Simulation summary

Compound, Space group, Method, Remark, Result
copper silicide (Cu₄Si₃), R3̄m, r2SCAN, -, "conventional cell volume (hexagonal axes, Z = 33) 3331 Å³"
C₄I₄S₃, P1̄, PBEsol+D3(BJ), -, conventional cell volume (Z = 2) 509.3 Å³
calcium tungsten oxide, I4₁/a, optB88-vdW, -, conventional cell volume (Z = 4) 317.9 Å³; volume per atom 13.24 Å³
intermetallic MgLaAu₂Zn₂, P3̄m1, HSE06, -, conventional cell volume (Z = 1) 124.6 Å³
Al₂Cu₂HfNi₂Zr, P4̄m2, r2SCAN, -, conventional cell volume 114.5 Å³; number of formula units Z 1
cesium gadolinium sulfide (CsGdS₂), R3̄m, PBEsol, -, "conventional cell volume (hexagonal axes, Z = 3) 342.9 Å³"
intermetallic HfPd₂In, P4/mmm, PET-OMat-S (machine-learned potential), -, conventional cell volume 72.08 Å³; number of formula units Z 1
ordered Ta₁.₅Nb₂.₅Pt, Amm2, r2SCAN+D3(BJ), -, conventional cell volume (20 atoms) 342.8 Å³
pyrochlore holmium stannate, -, r2SCAN, -, conventional cell volume (88 atoms) 1111 Å³
Na3BO3, Imm2, PBEsol, -, conventional cell volume (Z = 2) 174.6 Å³
ruthenium cobalt silicide (RuCo₃Si₄), R3, PET-OMat-S (machine-learned potential), -, "conventional cell volume (hexagonal axes, 24 atoms) 276.2 Å³"
CMn₂Si₂Tm, P4/mmm, r2SCAN, -, conventional cell volume (Z = 1) 80.70 Å³
sodium scandium telluride (NaScTe₂), I4/mcm, MACE-MPA-0 (machine-learned potential), -, conventional cell volume (16 atoms) 500.5 Å³
D022 titanium trialuminide, -, EAM (force field), doubtful: it relaxed to a cell whose proportions differ from the given one's by over 8%, conventional cell volume 133.4 Å³; number of formula units Z 2
LaInO3, P63/mmc, PBEsol, -, conventional cell volume (10 atoms) 154.6 Å³
intermetallic Pr₆Fe₁₃Pd, I4/mcm, r2SCAN, -, conventional cell volume 1510 Å³; number of formula units Z 4
Y2PS, I41/amd, r2SCAN+rVV10, -, conventional cell volume (Z = 4) 349.0 Å³; volume per atom 21.81 Å³
silver(I) selenide, Pn3̄m, PBE, -, conventional cell volume (Z = 2) 186.4 Å³; volume per atom 31.07 Å³
cadmium mercury zinc selenide (Cd₂Hg₂ZnSe₅), R3m, LDA, -, conventional cell volume (hexagonal axes) 802.5 Å³; number of formula units Z 3
CaRhO3, Cmcm, r2SCAN, -, conventional cell volume 221.6 Å³; number of formula units Z 4
intermetallic Pd₄NiPt₄, I4/mmm, PET-OMat-S (machine-learned potential), -, conventional cell volume 269.5 Å³; number of formula units Z 2
Te3MoO12, Pmmm, r2SCAN, -, conventional cell volume (Z = 1) 212.8 Å³; volume per atom 13.30 Å³
Sc2GeSiO7, Cm, PET-MAD-S 1.6 (machine-learned potential), -, conventional cell volume 263.4 Å³; number of formula units Z 2; volume per atom 11.97 Å³
rubidium cadmium gallium bromide (RbCdGaBr₆), P312, r2SCAN-L, -, conventional cell volume 313.7 Å³; number of atoms in the cell 9; volume per atom 34.86 Å³
YCu2Si, Cmcm, r2SCAN, -, conventional cell volume (Z = 4) 268.8 Å³; volume per atom 16.80 Å³
intermetallic Cu₂Ni₃Sn₂, C2/m, SevenNet-l3i5 (machine-learned potential), -, conventional cell volume 223.9 Å³; number of formula units Z 2; volume per atom 16.00 Å³
intermetallic Ca₃PtZn₈, R3̄m, r2SCAN, -, "conventional cell volume (hexagonal axes, Z = 3) 648.0 Å³"
barium indium antimonide (Ba₃InSb₃), Cmce, r2SCAN+rVV10, -, conventional cell volume 2251 Å³; number of atoms in the cell 56
CsLaHf2Se6, P-6m2, PET-OMat-S (machine-learned potential), -, conventional cell volume 279.8 Å³; number of atoms in the cell 10
InBi, F-43m, r2SCAN+rVV10, -, conventional cell volume (Z = 4) 302.7 Å³; volume per atom 37.84 Å³
stannite CZTSe, -, PBE, -, conventional cell volume (Z = 2) 383.7 Å³
magnesium indium gallium oxide (MgInGa₄O₈), F4̄3m, r2SCAN, -, conventional cell volume 624.4 Å³; number of atoms in the cell 56